DFT results

Q: What does DFT (r2SCAN) give for the (100) surface of CoMn4FeN4 (Cmmm)?
A: The workfunction is 3.59 eV.

Q: What does DFT (r2SCAN) give for the 119Sn Mössbauer resonance in Pt2Zn3Sn2 (#194)?
A: The Sn isomer shift δ (vs. CaSnO3 or SnO2) is 1.78 mm/s, the quadrupolar splitting for Sn is 0.15 mm/s, the EFG Vzz (Sn) is -1.80 ×10²¹ V/m² and the EFG asymmetry parameter η at the Sn site is 0.00.